We ran r²SCAN on Cs4Mg3CdF12 (space group R-3m) and found that its atomic volume is 17 Å^3/atom. When orthorhombic Ca2Zn4AlSn3 (space group C222, #21) is calculated with SG4, the E_form is -0.3 eV atom⁻¹. When cubic GeHfO3 (space group Pm-3m, #221) (at p = 9 GPa) is calculated with TASK, the calculated bandgap is 2.4 eV. When orthorhombic Nb3Ti2Mo (space group Amm2, #38) (lattice fixed to that of Nb3W2Mo) is calculated with PBEsol+DMFT, the max. long-lived d moment (PM state) is 0.239 Bohr magnetons, the largest instantaneous d-electron local moment is 1.758 Bohr magnetons and the m*/m_band is 1.159. When triclinic Cd2SnPbGe2P2As2 (space group P1, #1) (biaxially strained by +1.6% in the (100) plane, cell otherwise fixed) is calculated with MACE-MPA-0 (machine-learned potential), the lowest zone-centre optic mode frequency (negative when imaginary) is 30.21 cm^-1. When alpha-RbN3 (space group I4/mcm, #140) is calculated with r²SCAN, the atomic volume is 19 Å^3/atom. When GaAl2P3 (space group Pmn21) is calculated with r²SCAN, the net magnetization is 0.0 μB/atom. When trigonal HfSn3S4Se4 (space group P3m1, #156) is calculated with r²SCAN (remark: doubtful: it includes the strain energy of another functional's geometry), the E_form is -0.7 eV atom⁻¹.